Ag2MnCr2S6 (C2/m)
functional: r2SCAN
theoretical volume deformation potential of the minimum direct band gap: -1.13 eV
logarithmic volume derivative of the magnetic moment: 0.24
bulk modulus: 29.6 GPa

C13H11ClO4 (P-1)
functional: r2SCAN + spin-orbit coupling
spin splitting ΔE_VB: 0.00 meV
VB spin-splitting coefficient α: 0.00 eV Å
conduction-band spin splitting: 0.00 meV
conduction-band spin-splitting coefficient α: 0.00 eV Å

RbGd2CuS4(1 0 0) surface (Cmcm), RbGd2CuS4-terminated, with RbGd2CuS4 beneath, from the bulk band edges
functional: HSE06
surface ionization potential (IP): 4.93 eV

CaNi2Al8 (Pbam)
functional: r2SCAN
Drude plasma energy ħΩ_p: 3.29 eV
rms electron group velocity at E_F: 4.72 ×10⁵ m/s
ρ·λ: 23.0 ×10⁻¹⁶ Ω m²
minimum unscreened plasma frequency: 2.50 eV
largest principal plasma frequency: 4.10 eV
electrical resistivity times electron mean free path (ρ·λ) for transport along the best axis: 15.6 ×10⁻¹⁶ Ω m²

NaLuCu2P2 (P-3m1)
functional: r2SCAN
sodium electric field gradient (V_zz): -0.37 ×10²¹ V/m²
EFG asymmetry (Na): 0.00
magnitude of e²qQ/h at the Na site: 0.931 MHz
highest ν_NQR(Na): 0.465 MHz
lutetium electric field gradient (V_zz): 0.54 ×10²¹ V/m²
EFG asymmetry (Lu): 0.00

film of orthorhombic BiF3(101) on rhombohedral Sb2TeSe2(0001)
functional: r2SCAN+rVV10
work of separation W_sep: 0.277 J/m^2
minimum interfacial distance: 3.11 angstrom
interface dipole: 0.679 eV

Hf2PtSSe5 (P3m1), at p = 4 GPa
functional: r2SCAN
theoretical energy gap: 0.00 eV

AgVI3 (R-3)
functional: r2SCAN+U+rVV10
spontaneous magnetization: 0.22 T

a-O-Te (33.3 at.% Te, balance O), tantalum replacing tellurium, site-to-site average
functional: r2SCAN
remark: the same calculation in HSE06 failed its lab check; a learned potential made the glass
(1+/0) CTL above the VBM: 2.15 eV
acceptor ionization energy (0/1-): 1.79 eV
(1+/1-) CTL above the VBM: 1.97 eV

ScTiN (P-6m2)
functional: PET-OMat-S (machine-learned potential)
lowest zone-center optical phonon frequency (negative if imaginary): 69.58 cm⁻¹

tetragonal SnO2(110) contacted by TiSi2(111) [Fddd]
functional: r2SCAN+rVV10 with HSE06 band edges
remark: this method failed a lab check: a barrier's change between two metals on one substrate
electron injection barrier: -0.25 eV
hole injection barrier: 3.11 eV

C22H16O (P-1)
functional: r2SCAN+rVV10
m_e*: 26.00 m_e